crystal, symmetry, method, result
trigonal Ni2K3RbC4, "P-3m1, no. 164", r2SCAN+rVV10, conventional cell volume 449.6 Å³; number of formula units Z 2
cubic InNi2Cr, "Pm-3m, no. 221", MACE-MPA-0 (machine-learned potential), volume of the conventional unit cell 225.9 Å³; number of formula units Z 4; volume per atom 14.12 Å³
rhombohedral Ir2VN, "R3m, no. 160", r2SCAN, unit cell volume (hexagonal axes) 826.6 Å³; number of atoms in the cell 72
Rb3UF7, Cm, r2SCAN+U, unit cell volume (Z = 2) 475.2 Å³
rhombohedral AuBa2O2F, "R-3m, no. 166", SevenNet-0+D3(BJ) (machine-learned potential), "unit cell volume (hexagonal axes, 18 atoms) 415.5 Å³; volume per atom 23.09 Å³"
hexagonal Zr4O2N3, "P63/mmc, no. 194", r2SCAN, unit cell volume (18 atoms) 223.4 Å³
tetragonal In2AsSb, "P4/nmm, no. 129", PET-MAD-S 1.6 (machine-learned potential), unit cell volume (8 atoms) 208.1 Å³
rhombohedral Hf4BN2, "R-3m, no. 166", r2SCAN, "unit cell volume (hexagonal axes, Z = 3) 293.6 Å³"
rhombohedral Al3Ga3InP7, "R3m, no. 160", PET-OMAD-S (machine-learned potential), volume of the unit cell (hexagonal axes) 881.4 Å³; number of formula units Z 3
hexagonal In3Ca5, "P-62m, no. 189", r2SCAN, unit-cell volume (8 atoms) 241.4 Å³
monoclinic NpTl2Li2Se4, "C2/m, no. 12", r2SCAN+rVV10, unit cell volume (Z = 2) 459.2 Å³
rhombohedral Sn2SeTe, "R-3m, no. 166", PBEsol, "cell volume V (hexagonal axes, 12 atoms) 343.2 Å³"
cubic LiBaF3 (barium lithium fluoride), "Pm-3m, no. 221", r2SCAN+D4, conventional cell volume 62.70 Å³; number of formula units Z 1; volume per atom 12.54 Å³
NiV2O5, Cmcm, r2SCAN+U, unit-cell volume 397.1 Å³; number of formula units Z 4
ilmenite-type lithium metaniobate, "R-3, no. 148", r2SCAN, conventional cell volume (hexagonal axes) 334.1 Å³; number of formula units Z 6; volume per atom 11.14 Å³
orthorhombic Sc6BiSe4, "Cmcm, no. 63", r2SCAN, unit cell volume (Z = 4) 955.2 Å³; volume per atom 21.71 Å³
hexagonal CoZrC, "P-62m, no. 189", r2SCAN, cell volume (9 atoms) 102.8 Å³
cubic Pd (palladium), "Fm-3m, no. 225", PBE+SOC, unit cell volume 60.98 Å³; number of atoms in the cell 4; volume per atom 15.25 Å³
tetragonal FeGe (iron monogermanide), "P4/mmm, no. 123", r2SCAN, unit-cell volume (2 atoms) 25.10 Å³
monoclinic AlTl2La3, "C2/m, no. 12", PET-OMat-S (machine-learned potential), cell volume (Z = 2) 365.7 Å³; volume per atom 30.47 Å³
monoclinic CsLi3N12, "C2/m, no. 12", r2SCAN, volume of the conventional unit cell (32 atoms) 479.4 Å³
cubic Zr3HfC, "Pm-3m, no. 221", PBEsol, volume of the unit cell 95.09 Å³; number of atoms in the cell 5; volume per atom 19.02 Å³
monoclinic AlAg, "Pm, no. 6", r2SCAN, cell volume V 131.3 Å³; number of formula units Z 4
tetragonal Nb2TiN, "P4/nmm, no. 129", PBEsol, conventional cell volume (8 atoms) 109.7 Å³; volume per atom 13.72 Å³